With r2SCAN+rVV10, we obtain for Rb₂MgIBr₃ (Immm) a convex hull distance ΔE_hull of 66 meV atom⁻¹, a cohesion energy of 3.08 eV atom⁻¹, a ρ_calc of 3.64 g/cm³ and a SOC-corrected formation energy of -1.736 eV atom⁻¹.

Calculations on SnTa₂MoSe₃S₃ (P3m1) with r2SCAN yield a formation energy per atom of -0.92 eV atom⁻¹.